Computed values

crystal & space group & case & theory & remark & result \\
\hline
Y6Pt2Se3S & C2/m, no. 12 & - & r2SCAN & - & ħω_p (intraband, unscreened) 2.30 eV; lowest bare plasma energy over all polarisations 2.05 eV; first (lowest) plasmon energy 1.62 eV; width of the transparent window on the high-energy side of the plasmon 0.00 eV; solar absorptance αs (opaque) 60 %; T_vis of a 10 nm film 59 % \\
InAl2Ga2P3As2 & Cm, no. 8 & - & r2SCAN & - & formation energy per atom -0.5 eV/atom \\
SrZnOS & P63mc, no. 186 & - & r2SCAN & - & Zn quadrupolar coupling magnitude 20.0 MHz; highest-frequency Zn NQR line 6.01 MHz; EFG tensor eigenvalue Vzz for O 5.65 ×10²¹ V/m²; η of the EFG at O 0.00; O quadrupolar coupling magnitude 3.50 MHz; highest-frequency O NQR line 1.05 MHz \\
MgTlF3 & Pm-3m & at 2 GPa & PBEsol & - & εs 15 \\
PbTbCuSe3 & Pnma & - & r2SCAN & - & per-atom electron population of the occupied Se(4p) states 4.7; DOS-weighted average of E − E_VBM over occupied Se 4p states -2.73 eV \\
Ti3Si2 & P4/mbm, no. 127 & - & r2SCAN & - & formation energy per atom -0.8 eV/atom \\
VRhIrPt & Pmmm & - & r2SCAN & - & elastic stiffness C44 209 GPa; elastic stiffness C55 222 GPa; elastic stiffness C66 217 GPa \\
Ba3SbBO3 & P63/mmc & temperature: 900, bands: hse06, carriers: holes, doping: 19 & phonons at Γ and the response to a field (r2SCAN+rVV10) & - & static dielectric constant εs (AMSET input) 12.6; effective polar optical phonon energy 29 meV \\
TaMo6Cr & C2/m & Cmmm order & r2SCAN & - & volume per atom 15 Å3/atom \\
Tl2PbNiF6 & Pmmn & - & r2SCAN+U & - & per-atom electron population of the occupied Pb(6p) states 0.7; DOS-weighted average of E − E_VBM over occupied Pb 6p states -4.09 eV; per-atom electron population of the occupied Ni(3d) states 8.1; DOS-weighted average of E − E_VBM over occupied Ni 3d states -1.96 eV; per-atom electron population of the occupied F(2p) states 5.7; DOS-weighted average of E − E_VBM over occupied F 2p states -3.08 eV \\
BaAgAuGeS4 & C2, no. 5 & - & r2SCAN+rVV10 & - & shortest Ge–S bond length 2.21 angstrom; shortest Au–S bond length 2.34 angstrom; shortest Ag–S bond length 2.46 angstrom; shortest Ba–S bond length 3.25 angstrom \\
Pb3ZrTi2O9 & Cm, no. 8 & V_{Ti} defect, 2a (0.65, 0, 0.17), allowed μi giving the lowest defect ΔHf & r2SCAN with HSE06 band edges & further charges may be stable & defect formation energy ΔHD,q (q = +1, EF = EV) 4.81 eV; defect formation energy ΔHD,q (q = 0, EF = EV) 5.10 eV; defect formation energy ΔHD,q (q = -1, EF = EV) 5.95 eV; defect formation energy ΔHD,q (q = -2, EF = EV) 6.55 eV; defect formation energy ΔHD,q (q = -4, EF = EV) 7.29 eV \\
Ti3Se & I-4, no. 82 & - & r2SCAN & - & worst-axis ρ0λ 44.7 ×10⁻¹⁶ Ω m² \\
HfReSi & P-62m & - & r2SCAN & - & volume per atom 16 Å3/atom \\
V2Mo2O11 & P21/m, no. 11 & - & HSE06 & - & theoretical Eg^dir 3.32 eV; theoretical E_gap with SO coupling 2.70 eV \\
AlP(110) with a BiGaO3(001) overlayer & - & - & r2SCAN+rVV10 with HSE06 band edges & - & band offset VBM(BiGaO3) − VBM(AlP) -1.42 eV; band offset CBM(BiGaO3) − CBM(AlP) -0.742 eV \\
Na3Sr2EuBiP2 & Amm2, no. 38 & - & r2SCAN+rVV10 & - & conduction-band density-of-states effective mass 0.19 m₀; conduction band effective density of states Nc at 300 K 2e+18 cm^-3; separation between the lowest conduction band and the next one of the same spin 0.43 eV; absolute energy difference between the majority- and minority-spin conduction band edges 0.27 eV; mh 8.1 m₀; hole density-of-states effective mass 5.4 m₀ \\
Ba2Mg4Sn3Sb & P-4m2 & - & r2SCAN & - & a-axis length 4.982 angstrom; unit-cell edge length c 11.88 angstrom \\
V6FeCo & Pm-3, no. 200 & - & r2SCAN & - & small-sphere absorption in water over the 400–700 nm range 9.9 μm²/μm³; small-sphere absorption in water over the 700–1350 nm range 2.3 μm²/μm³ \\
GdCmS3 & Pnma, no. 62 & - & r2SCAN & - & energy above hull (E_hull) 0.0 meV/atom; atomization energy per atom 5.65 eV/atom; ρ 7.36 g/cm3; net magnetic moment 0.00 μB per formula unit; ΔEf with SOC -2.300 eV/atom \\
WCrAl2 & P4mm, no. 99 & - & r2SCAN & - & interband imaginary permittivity ε″ at 3 eV 33; interband imaginary permittivity ε″ at 5 eV 13 \\
MgO(001)–Li(110) interface & - & - & r2SCAN+rVV10 & this method failed a lab check: a work of adhesion's change between two substrates & ideal work of separation (W_sep) 0.93 J/m²; work of adhesion Wad (at most 2γ_metal) 0.93 J/m²; Young's contact angle 46 degrees \\
(110) SmRh3C surface & Pm-3m, no. 221 & - & r2SCAN & - & electron work function 3.7 eV \\
Rb6U2Mo4O21 & P-1, no. 2 & - & r2SCAN shifted to the HSE06 gap & - & lowest photon energy with direct absorption coefficient α_dir ≥ 1 μm⁻¹ 4.16 eV; theoretical E_onset − Eg 0.02 eV; lowest photon energy with direct absorption coefficient α_dir ≥ 10 μm⁻¹ 4.16 eV; α_dir(589 nm) 0.00 per μm; maximum theoretical PV efficiency for a 0.5-micrometer-thick absorber (direct absorption only) 0.0 % \\
Ge3Si6C & R3m & -1% biaxial strain in the (0001) plane & r2SCAN & - & a-axis length 3.723 angstrom; unit-cell edge length c 46.41 angstrom; ρ 3.563 g/cm3; average distance from each atom to its closest neighbor 2.230 angstrom; min. Si–1NN distance 1.912 angstrom; distance from Si to its farthest first-shell neighbor 2.384 angstrom \\
V5Ga3 & I4/mcm, no. 140 & - & r2SCAN & metallic, and in good metals electrons carry most of the heat & Pugh's ratio B/G 1.44; vl 6.11 km s⁻¹; speed of sound (transverse waves) 3.67 km s⁻¹; average sound speed v_avg 4.06 km s⁻¹; Debye temp. 500 K; minimum lattice contribution to the thermal conductivity 1.3 W/m-K \\
NaNb3O8 & Pmmn, no. 59 & - & r2SCAN & - & conduction-band effective mass 1.10 m₀ \\
CuAlSeS & I212121, no. 24 & - & Boltzmann equation in r2SCAN & - & ratio of coherence conductivity κc to total lattice thermal conductivity κL at 300 K (BTE with the r2SCAN functional) 2.39 %; κL,max/κL,min at 300 K (r2SCAN, BTE) 1.04; lowest directional κL at 300 K (r2SCAN, phonon BTE) 5.00 W/m-K; mean phonon Γ/ω at 300 K (r2SCAN BTE) 2.73 %; lattice thermal conductivity (κxx + κyy + κzz)/3 at 300 K in r2SCAN 5.1 W/m-K \\
KLaHf2O6 & C2/m & - & PBEsol & - & lowest zone-center optical phonon frequency (negative if imaginary) -26.55 cm^-1; ε∞ (isotropic average) 3.357; isotropically averaged refractive index n(λ → ∞) 1.832 \\
Y6MgCu2 & Immm, no. 71 & - & r2SCAN & - & formation energy per atom -0.1 eV/atom \\
Li5Mn6O12 & P1, no. 1 & - & r2SCAN+U & - & conduction-band density-of-states effective mass 6.1 m₀; conduction band effective density of states Nc at 300 K 3.8e+20 cm^-3; separation between the lowest conduction band and the next one of the same spin 0.30 eV; mh 4.5 m₀; hole density-of-states effective mass 6.6 m₀; effective density of states for holes at T = 300 K 4.2e+20 cm^-3 \\
Sr6YFe(BO3)6 & R-3, no. 148 & at a temperature of 600 K & r2SCAN+U & - & frequency below which phonons contribute 50% of κL in 100 nm grains 55 cm^-1; frequency below which phonons contribute 90% of κL in 100 nm grains 209 cm^-1 \\